crystal; space group; theory; remark; result
alpha2-GaTi₃; -; r²SCAN; -; "cell volume 129.4 Å³; number of atoms in the cell 8"
Cd₂RaP₂; P-3m1, No. 164; r²SCAN+rVV10; -; "unit cell volume 131.9 Å³; number of formula units Z 1; volume per atom 26.39 Å³"
GaAlN₂; Cmmm, No. 65; MACE-MPA-0 (machine-learned potential); -; "unit cell volume (16 atoms) 186.4 Å³; volume per atom 11.65 Å³"
Ga₂B₄As₃Sb₃; P3m1, No. 156; PET-OMAD-S+D3(BJ) (machine-learned potential); -; "unit-cell volume 217.4 Å³; number of formula units Z 1"
Ne; Fm-3m, No. 225; r²SCAN+D3(BJ); doubtful: two programs disagree under rVV10; volume of the conventional unit cell (4 atoms) 69.18 Å³
Ga₄NAs₃; Pmm2, No. 25; PBEsol; -; "unit-cell volume 154.5 Å³; number of atoms in the cell 8"
CoLaGeN; P4/nmm, No. 129; r²SCAN; -; "cell volume 126.9 Å³; number of formula units Z 2"
MoW₂Se₆; P-6m2, No. 187; HSE06+D3; -; "unit cell volume 187.1 Å³; number of formula units Z 1"
Ti₄HfSe₅Te₅; P3m1, No. 156; rev-vdW-DF2; -; "volume of the unit cell 371.4 Å³; number of formula units Z 1"
Ni₄Fe₂AlMgC₂; I4/mmm, No. 139; PBEsol; -; "cell volume (Z = 2) 207.8 Å³; volume per atom 10.39 Å³"
Mg₃CaSe₄; Pm-3m, No. 221; WC; -; "conventional cell volume 174.0 Å³; number of formula units Z 1"
Mg₇Sr₂P; P-3, No. 147; r²SCAN; -; "cell volume V 1118 Å³; number of formula units Z 4"
Li₂Ba; P6/mmm, No. 191; PBE+D3(BJ); -; "unit cell volume 105.9 Å³; number of atoms in the cell 3; volume per atom 35.30 Å³"
rock-salt LaSb; Fm-3m; PBEsol; -; volume of the conventional unit cell (8 atoms) 268.6 Å³
NbAlC₂; P6₃mc, No. 186; LDA; -; "cell volume 100.3 Å³; number of formula units Z 2"
MoN; P63/mmc; r²SCAN; -; unit cell volume (8 atoms) 79.88 Å³